SrMn2Bi2 intermetallic [#164] was studied in r²SCAN (remark: not the ground state), where its unit cell volume (Z = 1) equals 154.8 Å³.
Within r²SCAN, V2CGa [#194] is found to have a unit cell volume (8 atoms) of 94.24 Å³.
ScInAlGaN4 [#8] was studied in r²SCAN, where its unit cell volume equals 169.1 Å³ and its number of formula units Z equals 2.
U2Mn3Si (uranium manganese silicide) [#194] was studied in GGA-PBEsol (remark: doubtful), where its unit cell volume (Z = 2) equals 170.0 Å³.
GdPd2SiGe [#63] was studied in r²SCAN, where its unit cell volume (20 atoms) equals 355.5 Å³.
Within GGA-PBEsol, MgZnIn4Se8 (magnesium zinc indium selenide) [#160] is found to have a unit cell volume (hexagonal axes) of 1060 Å³ and a number of formula units Z of 3.
NbW6Mo5 intermetallic [#71] was studied in r²SCAN, where its unit cell volume (Z = 2) equals 382.5 Å³.
Within r²SCAN, NbRuN2 (niobium ruthenium nitride) [#26] is found to have a unit cell volume (8 atoms) of 96.00 Å³.
Within GGA-PBE, α-Ti [#194] is found to have a unit cell volume (2 atoms) of 34.99 Å³ and a volume per atom of 17.50 Å³.
Within optB86b-vdW, W2TiSiC4 [#156] is found to have a unit cell volume (8 atoms) of 98.30 Å³ and a volume per atom of 12.29 Å³.
Within MACE-MPA-0 (machine-learned potential), AgCuMgSnTe4 [I-4] is found to have a unit cell volume of 522.2 Å³, a number of atoms in the cell of 16 and a volume per atom of 32.64 Å³.
Within r2SCANh, KRuO3 [R-3] is found to have a unit cell volume (hexagonal axes, Z = 6) of 432.9 Å³.